{"compound": "V4Pt5Au", "space_group": "P4/mmm", "method": "r2SCAN meta-GGA", "unscreened plasma frequency [eV]": 4.21, "Fermi-surface rms average of v_F [×10⁵ m/s]": 3.99, "product of electrical resistivity ρ and carrier mean free path λ [×10⁻¹⁶ Ω m²]": 12.0, "smallest principal plasma frequency [eV]": 2.83, "largest principal value of ω_p [eV]": 4.76, "figure of merit ρλ along the optimal transport axis [×10⁻¹⁶ Ω m²]": 9.47}
{"compound": "rhombohedral SnBiP2", "space_group": "R-3m", "method": "r2SCAN meta-GGA", "unscreened plasma frequency [eV]": 6.80, "Fermi-surface rms average of v_F [×10⁵ m/s]": 9.63, "product of electrical resistivity ρ and carrier mean free path λ [×10⁻¹⁶ Ω m²]": 11.1, "smallest principal plasma frequency [eV]": 6.59, "largest principal value of ω_p [eV]": 7.19, "figure of merit ρλ along the optimal transport axis [×10⁻¹⁶ Ω m²]": 9.91}
{"compound": "monoclinic Rh2PtSn4", "space_group": "C2/m", "method": "r2SCAN meta-GGA", "unscreened plasma frequency [eV]": 4.30, "Fermi-surface rms average of v_F [×10⁵ m/s]": 6.63, "product of electrical resistivity ρ and carrier mean free path λ [×10⁻¹⁶ Ω m²]": 18.3, "smallest principal plasma frequency [eV]": 3.18, "largest principal value of ω_p [eV]": 4.91, "figure of merit ρλ along the optimal transport axis [×10⁻¹⁶ Ω m²]": 14.8}
{"compound": "tetragonal Y2Pt4Al3Ge", "space_group": "P-4m2", "method": "r2SCAN meta-GGA", "unscreened plasma frequency [eV]": 3.84, "Fermi-surface rms average of v_F [×10⁵ m/s]": 5.77, "product of electrical resistivity ρ and carrier mean free path λ [×10⁻¹⁶ Ω m²]": 19.6, "smallest principal plasma frequency [eV]": 2.14, "largest principal value of ω_p [eV]": 4.45, "figure of merit ρλ along the optimal transport axis [×10⁻¹⁶ Ω m²]": 14.4}
{"compound": "hexagonal Mg5Ni9P7", "space_group": "P-6", "method": "r2SCAN meta-GGA", "unscreened plasma frequency [eV]": 1.78, "Fermi-surface rms average of v_F [×10⁵ m/s]": 1.80, "product of electrical resistivity ρ and carrier mean free path λ [×10⁻¹⁶ Ω m²]": 29.9, "smallest principal plasma frequency [eV]": 1.17, "largest principal value of ω_p [eV]": 2.61, "figure of merit ρλ along the optimal transport axis [×10⁻¹⁶ Ω m²]": 14.5}
{"compound": "CeFe2Ge2", "space_group": "I4/mmm", "method": "r2SCAN meta-GGA", "unscreened plasma frequency [eV]": 2.24, "Fermi-surface rms average of v_F [×10⁵ m/s]": 3.02, "product of electrical resistivity ρ and carrier mean free path λ [×10⁻¹⁶ Ω m²]": 31.3, "smallest principal plasma frequency [eV]": 1.75, "largest principal value of ω_p [eV]": 2.45, "figure of merit ρλ along the optimal transport axis [×10⁻¹⁶ Ω m²]": 26.0}
{"compound": "Sc2Re3Al", "space_group": "P63/mmc", "method": "r2SCAN meta-GGA", "unscreened plasma frequency [eV]": 4.39, "Fermi-surface rms average of v_F [×10⁵ m/s]": 4.46, "product of electrical resistivity ρ and carrier mean free path λ [×10⁻¹⁶ Ω m²]": 12.0, "smallest principal plasma frequency [eV]": 3.63, "largest principal value of ω_p [eV]": 4.72, "figure of merit ρλ along the optimal transport axis [×10⁻¹⁶ Ω m²]": 10.3}
{"compound": "Y2Ga6Al", "space_group": "P-3m1", "method": "r2SCAN meta-GGA", "unscreened plasma frequency [eV]": 4.67, "Fermi-surface rms average of v_F [×10⁵ m/s]": 7.51, "product of electrical resistivity ρ and carrier mean free path λ [×10⁻¹⁶ Ω m²]": 18.4, "smallest principal plasma frequency [eV]": 3.96, "largest principal value of ω_p [eV]": 4.98, "figure of merit ρλ along the optimal transport axis [×10⁻¹⁶ Ω m²]": 16.2}
{"compound": "Sc4MgRuGa2", "space_group": "R-3m", "method": "r2SCAN meta-GGA", "unscreened plasma frequency [eV]": 3.26, "Fermi-surface rms average of v_F [×10⁵ m/s]": 4.08, "product of electrical resistivity ρ and carrier mean free path λ [×10⁻¹⁶ Ω m²]": 20.0, "smallest principal plasma frequency [eV]": 3.26, "largest principal value of ω_p [eV]": 3.27, "figure of merit ρλ along the optimal transport axis [×10⁻¹⁶ Ω m²]": 18.3}
{"compound": "tetragonal Ta2Co2Zn", "space_group": "P4/mbm", "method": "r2SCAN meta-GGA", "unscreened plasma frequency [eV]": 2.87, "Fermi-surface rms average of v_F [×10⁵ m/s]": 3.51, "product of electrical resistivity ρ and carrier mean free path λ [×10⁻¹⁶ Ω m²]": 22.3, "smallest principal plasma frequency [eV]": 2.47, "largest principal value of ω_p [eV]": 3.53, "figure of merit ρλ along the optimal transport axis [×10⁻¹⁶ Ω m²]": 15.3}
{"compound": "tetragonal YPd8Pt4", "space_group": "I4/mmm", "method": "r2SCAN meta-GGA", "unscreened plasma frequency [eV]": 3.99, "Fermi-surface rms average of v_F [×10⁵ m/s]": 3.13, "product of electrical resistivity ρ and carrier mean free path λ [×10⁻¹⁶ Ω m²]": 11.2, "smallest principal plasma frequency [eV]": 3.48, "largest principal value of ω_p [eV]": 4.85, "figure of merit ρλ along the optimal transport axis [×10⁻¹⁶ Ω m²]": 7.69}
{"compound": "cubic V6FeGe", "space_group": "Pm-3", "method": "r2SCAN meta-GGA", "unscreened plasma frequency [eV]": 2.54, "Fermi-surface rms average of v_F [×10⁵ m/s]": 1.76, "product of electrical resistivity ρ and carrier mean free path λ [×10⁻¹⁶ Ω m²]": 14.9}
{"compound": "Mg2RhPd", "space_group": "Fm-3m", "method": "r2SCAN meta-GGA", "unscreened plasma frequency [eV]": 5.70, "Fermi-surface rms average of v_F [×10⁵ m/s]": 8.95, "product of electrical resistivity ρ and carrier mean free path λ [×10⁻¹⁶ Ω m²]": 14.3}
{"compound": "hexagonal Ti8C3N", "space_group": "P6_3mc", "method": "r2SCAN meta-GGA", "unscreened plasma frequency [eV]": 1.76, "Fermi-surface rms average of v_F [×10⁵ m/s]": 1.52, "product of electrical resistivity ρ and carrier mean free path λ [×10⁻¹⁶ Ω m²]": 27.3, "smallest principal plasma frequency [eV]": 1.63, "largest principal value of ω_p [eV]": 1.83, "figure of merit ρλ along the optimal transport axis [×10⁻¹⁶ Ω m²]": 26.6}
{"compound": "Ca6AgSi2", "space_group": "Immm", "method": "r2SCAN meta-GGA", "unscreened plasma frequency [eV]": 1.69, "Fermi-surface rms average of v_F [×10⁵ m/s]": 2.85, "product of electrical resistivity ρ and carrier mean free path λ [×10⁻¹⁶ Ω m²]": 54.4, "smallest principal plasma frequency [eV]": 1.05, "largest principal value of ω_p [eV]": 2.22, "figure of merit ρλ along the optimal transport axis [×10⁻¹⁶ Ω m²]": 35.6}
{"compound": "HfTiFe4", "space_group": "F-43m", "method": "r2SCAN meta-GGA", "unscreened plasma frequency [eV]": 3.99, "Fermi-surface rms average of v_F [×10⁵ m/s]": 3.77, "product of electrical resistivity ρ and carrier mean free path λ [×10⁻¹⁶ Ω m²]": 12.4, "current spin polarization [%]": 20}